Crystal  Space group  Case  Functional  Remark  Result
tetragonal cesium barium uranium oxide Cs$_2$BaU$_2$O$_7$  No. 139  -  r2SCAN+U  -  atomic volume 19.2 Å³ per atom
tetragonal Ti-Mo-Mn compound Ti$_4$MoMn$_5$  No. 123  -  DFT (r2SCAN)  -  largest magnetic moment from the spin density integrated over an atomic sphere 2.24 Bohr magnetons
monoclinic O$_6$PSrV  No. 14  -  DFT (r2SCAN)  -  theoretical lowest direct bandgap 2.87 eV
orthorhombic K$_2$SSe$_3$Tl$_2$  No. 42  -  PET-OMAD-S (machine-learned potential)  -  incompressibility 22 GPa
cubic Co-Ni compound CoNi$_7$  No. 229  double counting: fixed, bands: r2scan, kelvin: 600  r2SCAN+DMFT at 600 K with a fixed double counting  -  smaller of the magnetic-ion shares of the valence and conduction band edge states in DMFT, taken as 0 when no gap exists or a wide band sets it 0.00 %; average long-lived magnetic moment of the Co atoms from DMFT 1.26 Bohr magnetons
a-As-S-Se (32 at.% S and 32 at.% Se, balance As)  -  -  r2SCAN with HSE06's shift  a learned potential made the glass; this method failed a lab check: Tauc gap, between like materials  theoretical Tauc optical gap 1.82 eV
monoclinic SeTe$_2$Zn$_3$  No. 9  -  r2SCAN+rVV10 and r2SCAN  signs depend on the cell's orientation  piezoelectric coefficient d$_{31}$ -0.2 pC/N; piezoelectric coefficient d$_{32}$ -0.3 pC/N; piezoelectric coefficient d$_{33}$ 0.6 pC/N; piezoelectric coefficient d$_{35}$ 0.0 pC/N
Sc6ZnGa3  P21/m  -  DFT (r2SCAN)  -  orbital-resolved DOS at E$_F$ for Sc 3d (eV⁻¹ per Sc atom) 0.91; orbital-resolved DOS at E$_F$ for Zn 3d (eV⁻¹ per Zn atom) 0.024; orbital-resolved DOS at E$_F$ for Ga 4s (eV⁻¹ per Ga atom) 0.013; orbital-resolved DOS at E$_F$ for Ga 4p (eV⁻¹ per Ga atom) 0.24
I4/mmm MoSi2(110) on Pnma Sn2S3(001)  -  -  r2SCAN+rVV10  this method failed a lab check: work of separation  work of separation 0.768 J m⁻²
tetragonal copper cadmium oxide CuCdO$_2$  No. 88  -  r2SCAN+U  -  atomic volume 11.4 Å³ per atom
rhombohedral Ba-Ag-Au-Zn compound BaAgAuZn  No. 160  -  DFT (r2SCAN)  -  elastic constant C$_{11}$ 91.1 GPa; elastic constant C$_{12}$ 44.0 GPa; elastic constant C$_{13}$ 30.0 GPa; elastic constant C$_{33}$ 66.2 GPa; elastic constant C$_{44}$ 15.7 GPa; elastic constant C$_{14}$ 2.7 GPa
Nb2V2CN3  P2/m  -  AM05  -  DOS within ~0.2 eV of E$_F$ 0.459 states/eV per atom
monoclinic lanthanum selenide LaSe$_2$  No. 14  phosphorus-for-selenium substitution (PSe), crystallographic site 4e, x/a = 0.5, y/b = 0.68, z/c = 0.38  hybrid DFT (HSE06)  -  E(−/0) - E$_{VBM}$ 0.00 eV; E$_{CBM}$ - E(−/0) 0.68 eV
trigonal AlGeP  No. 156  -  r2SCAN+SOC  The undoped crystal's own electrons and holes change the coefficient by 10 μV/K or more up to 10¹⁸ per cm³ at 900 K, and the second set's often at heavier doping and lower temperature too. Those values hang on the gap, and on giving electrons and holes the same relaxation time. r2SCAN usually makes a gap too narrow. HSE06 gives these bands a gap of 1.20 eV  intrinsic electrical conductivity divided by the relaxation time at 600 K 0.0011 ×10¹⁸ per Ω m s; intrinsic electrical conductivity divided by the relaxation time at 900 K 0.039 ×10¹⁸ per Ω m s
monoclinic CsO$_2$Sb  No. 15  -  DFT (r2SCAN)  -  density 4.94 g cm⁻³; decomposition energy (negative if stable) -37 meV atom⁻¹; E$_{coh}$ per atom 3.86 eV/atom
rhombohedral O$_8$PbSe$_2$Zn  No. 148  -  r2SCAN shifted to the HSE06 gap+SOC  -  refractive index extrapolated to infinite wavelength 1.95; ε$_∞$ 3.81; n(589 nm) 1.99; long-wavelength Δn 0.058; birefringence (λ = 589 nm) 0.063; ν$_d$ 34
orthorhombic C$_5$H$_9$NO$_2$  No. 19  -  hybrid DFT (HSE06)  -  theoretical VBM–CBM gap 6.82 eV
monoclinic AsSbSc$_4$Te$_2$  No. 10  -  DFT (r2SCAN)  -  modulus of the arsenic nuclear quadrupole coupling e²Qq/h 4.04 MHz; maximum arsenic nuclear quadrupole resonance (NQR) frequency 2.08 MHz
SrSmAlO4  I4mm  (110) surface  r2SCAN+rVV10  4f levels left out  surface χ (semilocal DFT) 2.43 eV; depth of the valence band maximum below the vacuum level in semilocal DFT 6.31 eV
orthorhombic vanadium phosphide V$_2$P  No. 62  niobium-for-vanadium substitution (Nb$_{\mathrm{V}}$) (13-fold site), 12.5% Nb-doped  DFT (r2SCAN)  -  DOS within ~0.4 eV of E$_F$ 0.725 states/eV per atom
TaNbCo  Fmmm  -  DFT (r2SCAN)  -  ε$_1$ at 633 nm -3.0; imaginary relative permittivity (2nk) at 633 nm 30
orthorhombic Sc-Nb compound Sc$_3$Nb  No. 25  -  DFT (r2SCAN)  metallic, and in good metals electrons carry most of the heat  Pugh's ductility index (B/G) 2.09; longitudinal speed of sound 5.49 km/s; v$_t$ 2.96 km/s; mean sound velocity v$_m$ 3.31 km/s; Debye temp. 350 K; minimum lattice thermal conductivity 0.80 W m⁻¹ K⁻¹
tetragonal Cr-Ir-Ga compound CrIr$_4$Ga$_3$  No. 123  -  DFT (r2SCAN)  -  DOS(E$_F$) (with SOC) 0.23 per eV per atom
tetragonal Bi$_2$ClIO$_2$  No. 99  -  WC  -  atomic volume 21.4 Å³ per atom